| crystal | space group | method | result |
|---|---|---|---|
| CaTaNO2 | P4mm, no. 99 | DFT-HSE06 | volume of the conventional unit cell (Z = 1) 66.83 Å³ |
| HfTi$_2$Zn | P4/mmm | DFT-PBEsol | unit cell volume (4 atoms) 68.55 Å³ |
| GeO$_4$Si | Fmmm | DFT-r2SCAN | unit cell volume 926.0 Å³; number of atoms in the cell 48 |
| Ru$_3$W | I4/mmm | DFT-r2SCAN | cell volume 112.9 Å³; number of formula units Z 2 |
| Cu$_2$Se$_3$Si | P1 | DFT-HSE06 | volume of the conventional unit cell (Z = 3) 378.5 Å³ |
| CaN$_2$Ta$_2$ | R-3m | DFT-r2SCAN | cell volume V (hexagonal axes, 15 atoms) 201.2 Å³ |
| YMnC2 | Amm2, no. 38 | DFT-r2SCAN | conventional cell volume 102.2 Å³; number of atoms in the cell 8 |
| HfZrAs2Te2 | Imm2 | DFT-r2SCAN | cell volume V 285.6 Å³; number of formula units Z 2 |
| LaZn | R-3m | PET-OMat-S (machine-learned potential) | volume of the unit cell (hexagonal axes) 159.4 Å³; number of formula units Z 3; volume per atom 26.56 Å³ |
| Nb2BC | Cmcm | DFT-r2SCAN | volume of the conventional unit cell 184.2 Å³; number of formula units Z 4 |
| alpha-NiS | P6$_3$/mmc | HSEsol | unit cell volume (4 atoms) 50.35 Å³ |
| Cd$_2$OSe | P4/nmm | DFT-r2SCAN | unit cell volume 152.1 Å³; number of atoms in the cell 8; volume per atom 19.01 Å³ |
| Co$_2$Cs$_3$Fe$_2$O$_8$ | P1 | r²SCAN+U | unit cell volume 285.3 Å³; number of formula units Z 1 |
| ferroelectric LiTaO3 | R3c | DFT (LDA) | unit cell volume (hexagonal axes) 304.8 Å³; number of atoms in the cell 30; volume per atom 10.16 Å³ |
| Ge$_2$InMg$_3$Pd$_2$Ru | Amm2 | DFT-r2SCAN | volume of the unit cell 303.0 Å³; number of formula units Z 2 |
| Sr3Sc2Cu2O5S2 | I4/mmm | DFT-HSE06 | cell volume V 430.8 Å³; number of formula units Z 2 |
| cubic BP | - | vdW-DF-C09 | unit cell volume (Z = 4) 95.20 Å³; volume per atom 11.90 Å³ |
| Zr3TiF8 | R3m | r²SCAN+D3(BJ) | unit-cell volume (hexagonal axes) 472.9 Å³; number of formula units Z 3 |
| Sn3SSeTe | Cm | MACE-MPA-0 (machine-learned potential) | volume of the unit cell (Z = 2) 344.9 Å³ |
| GaGdSc | I4/mmm | PET-OMat-S (machine-learned potential) | unit cell volume (12 atoms) 295.5 Å³; volume per atom 24.62 Å³ |
| InNiPa | F-43m | DFT-r2SCAN | cell volume V 260.6 Å³; number of atoms in the cell 12; volume per atom 21.72 Å³ |
| Ni$_3$Ti$_5$ | Im-3m | mBEEF | cell volume 222.4 Å³; number of formula units Z 2 |
| B$_2$NbS$_2$Ti | P3m1 | DFT-r2SCAN | unit-cell volume (Z = 1) 83.64 Å³; volume per atom 13.94 Å³ |
| O$_4$PtZn$_2$ | P4$_3$22 | DFT-r2SCAN | conventional cell volume 311.6 Å³; number of formula units Z 4; volume per atom 11.13 Å³ |